Calculated properties

Compound & Space group & Method & Distance to the convex hull [meV atom⁻¹] & Cohesive energy per atom [eV atom⁻¹] & Total density of states (TDOS) at E_F [per eV per atom] & Unrenormalized Sommerfeld coefficient γ_0 [mJ/(mol K²)] & ρ [g cm⁻³] \\
\hline
tetragonal CuZn2Ga & P4/mmm & r2SCAN meta-GGA & 97 & 2.41 & 0.27 & 2.52 & 7.76 \\